First-principles data

Task: estimate the DFT (r2SCAN) result for strontium magnesium niobate in P-3m1, #164.
Answer: Nb quadrupolar coupling magnitude 8.19 MHz and frequency of the uppermost Nb NQR line 1.36 MHz

Task: estimate the DFT (r2SCAN) result for La6CoIr2Pt in R3.
Answer: wavelength at the reflectance minimum 420 nm and reflectance R(λ_dip) 45 %

Q: What does DFT (r2SCAN) give for a (100)-oriented surface of BeSr2P2 in Cmc2_1, #36 (7.9 Å thick)?
A: The specific surface energy is 0.96 J m⁻².

Task: estimate the r²SCAN+rVV10 result for C28H28CoN2O12 in P-1, #2.
Answer: average Bader volume of N 10.1 Å³, average Bader volume of H 4.3 Å³, average Bader volume of Co 9.4 Å³, average Bader volume of C 9.0 Å³ and average Bader volume of O 16.3 Å³

Q: What does r²SCAN+rVV10 give for MgS (100) [Fm-3m] on a GdNbO4 (110) [C2/c] substrate, lattice match 2?
A: The work of interfacial separation is 0.760 J m⁻², the d_min (film–substrate) is 2.04 Å and the potential step due to the interface dipole is 1.34 eV.

Task: estimate the hybrid DFT (HSE06) result for Ba2GaSbN in P21/m.
Answer: calculated Eg 0.00 eV

Task: estimate the DFT (r2SCAN) result for Ni2Fe4GeSi in P-4m2, #115.
Answer: avg. Bader charge (Fe) 0.20 e, avg. Bader charge (Ni) -0.31 e, avg. Bader charge (Ge) -0.18 e and avg. Bader charge (Si) 0.01 e

Q: What does DFT (r2SCAN) give for NiNb3B7 in Cmcm, #63?
A: The CIELAB lightness L* is 81, the a* coordinate in CIELAB color space is -1, the CIELAB b* is 6 and the CIELAB chroma is 6.

Q: What does r²SCAN+rVV10 with HSE06 band edges give for a Ni3Se2 (10-11) [R32]/CdTe (100) [F-43m] stack (remark: this method failed a lab check: a barrier's change between two metals on one substrate)?
A: The electron barrier height is 0.64 eV and the hole barrier height is 0.65 eV.

Q: What does r²SCAN+rVV10 give for C32H22O2 in P-1?
A: The distance to the convex hull is 201 meV per atom, the atomization energy per atom is 5.44 eV/atom and the volumetric mass density is 1.44 g/cm3.

Task: estimate the r²SCAN+U result for Cr2FeBaO8 in C2/m, #12.
Answer: 300 K effective density of valence-band states NV 3.4e+20 per cm³, valence-band separation Ev1 − Ev2 within the VBM spin channel 2.08 eV and energy distance to the opposite-spin VBM 1.40 eV

Q: What does DFT (r2SCAN) give for W2LuCsO8 in P2/c, #13?
A: The elastic modulus c44 is 50.7 GPa, the elastic modulus c55 is 19.8 GPa, the elastic modulus c66 is 24.8 GPa, the elastic modulus c15 is -1.4 GPa, the elastic modulus c25 is 1.7 GPa and the elastic modulus c35 is -15.3 GPa.

Task: estimate the DFT (r2SCAN) result for cubic antiperovskite Ca3AsN.
Answer: rigidity modulus 57.0 GPa, elastic modulus 133 GPa, Poisson's ratio (μ) 0.17, volumetric mass density 3.26 g/cm3, B 66.4 GPa and universal anisotropic index 0.06

Q: What does DFT (r2SCAN) give for SnY2Ge in P2_1/m, #11?
A: The elastic modulus c44 is 77.8 GPa, the elastic modulus c55 is 49.9 GPa, the elastic modulus c66 is 35.4 GPa, the elastic modulus c15 is -14.4 GPa, the elastic modulus c25 is 16.0 GPa and the elastic modulus c35 is 5.1 GPa.

Task: estimate the DFT (r2SCAN) result for NiFe2Cr in I4/mmm, #139.
Answer: R at λ = 450 nm 60 %, R at λ = 550 nm 60 %, R at λ = 633 nm 60 % and R at λ = 650 nm 60 %

Q: What does DFT (r2SCAN) give for a (101)-oriented surface of GaZnRh4Fe2 in P4/mmm, #123 (terminated by half a layer of Rh, with ZnGa beneath)?
A: The work function is 4.51 eV.